Simulation summary

crystal & symmetry & method & remark & result \\
\hline
Na$_{2}$MnTeO$_{6}$ & P-31c, No. 163 & GGA-PBE & - & total magnetization per formula unit 0.00 μB \\
GeBr$_{2}$ & Pnma, No. 62 & r²SCAN+rVV10 & - & magnetic moment 0.00 μB per formula unit \\
LiCuAs & P4/nmm, No. 129 & r²SCAN & - & magnetic moment per formula unit 0.00 μB \\
NdTmS3 & Cmcm & r²SCAN & 4f moments left out & total spin moment 0.00 μB per formula unit \\
MnFeZnAl$_{3}$ & I4/mmm, No. 139 & HSE & doubtful: it relaxed to a cell whose proportions differ from the given one's by over 8%; another spin order may be lower & magnetic moment per formula unit 5.96 μB \\
TmLuS3 & R3 & r²SCAN & 4f moments left out & total magnetization per formula unit 0.00 μB \\
ScFe2Ge2 & Pbcm & GGA-PBE & - & total magnetic moment 0.00 μB per formula unit \\
VSnO$_{4}$ & I4$_{1}$md, No. 109 & optB86b-vdW+U & other calculations of this phase find no net moment & magnetic moment per formula unit 1.00 μB \\
CaIrGeH & P4/nmm, No. 129 & r²SCAN & - & total magnetic moment 0.00 μB/formula unit \\
Lu$_{3}$O & P-3m1, No. 164 & r²SCAN & - & magnetic moment 0.00 μB/formula unit \\
PdPtAg$_{2}$ & R-3m, No. 166 & r²SCAN & - & net moment 0.00 μB/formula unit \\
A15 Nb$_{3}$Pb & - & r²SCAN+rVV10 & - & total magnetic moment 0.3 μB per formula unit \\
ErWB$_{4}$ & Cmmm, No. 65 & r²SCAN & 4f moments left out & total magnetic moment 0.00 μB/formula unit \\
CaNiMnGe2 & I-4m2 & LAK & other calculations of this phase find no net moment & magnetic moment 3.58 μB per formula unit \\
RhAu$_{2}$Al$_{6}$ & I4/mmm, No. 139 & r²SCAN & - & net magnetic moment 0.00 μB/formula unit \\
Ba$_{2}$BiI & R-3m, No. 166 & HSE & - & total magnetization per formula unit 0.00 μB \\
Fr$_{2}$KMo$_{3}$F$_{12}$ & R-3m, No. 166 & r²SCAN+U & - & total spin moment per formula unit 3.00 μB \\
EuAgTeF & P4/nmm, No. 129 & PBEsol+SOC & another spin order may be lower & magnetic moment 6.96 μB/formula unit \\
BiMgS2Cl & Pnma & r²SCAN+rVV10 & - & total spin moment 0.00 μB per formula unit \\
Hf$_{2}$ZrCo$_{2}$Si$_{3}$ & Cmcm, No. 63 & r²SCAN & - & net magnetic moment 1.42 μB/formula unit \\
Sc$_{4}$ZnGa$_{3}$ & R-3m, No. 166 & r²SCAN & - & net magnetic moment 0.00 μB per formula unit \\
Ca$_{2}$Mo$_{3}$As$_{3}$ & P-6m2, No. 187 & r²SCAN & - & magnetic moment per formula unit 0.00 μB \\
SrPtSi & P-6m2, No. 187 & r²SCAN & - & total spin moment 0.00 μB/formula unit \\
CoMn(PO$_{4}$)$_{2}$ & P1, No. 1 & r²SCAN+U & - & magnetic moment 2.00 μB per formula unit \\
Ti3W & Cmcm & r²SCAN & - & magnetic moment 0.00 μB/formula unit \\
LaMn$_{2}$F$_{7}$ & I4/mmm, No. 139 & r²SCAN & - & net magnetic moment 0.00 μB/formula unit \\
BeIn2GeN4 & I-4 & r²SCAN+rVV10 & - & magnetic moment 0.00 μB/formula unit \\
CoPt5Ni2 & I4/mmm & GGA-PBEsol & another spin order may be lower & total magnetization per formula unit 4.81 μB \\
LiB & R-3m & r²SCAN+rVV10 & - & net moment 0.00 μB/formula unit \\
Ir2GaSi & Fm-3m & r²SCAN & - & magnetic moment 0.90 μB/formula unit \\
Zr3Ir & I-42m & r²SCAN & - & total spin moment per formula unit 0.25 μB \\
Mg4Co3Ni5 & P63/mmc & GGA-PBE & another spin order may be lower & magnetic moment 5.05 μB/formula unit \\